First-principles data

[r2SCAN] LuAuSn (space group F-43m): cell volume V (Z = 4) = 288.4 Å³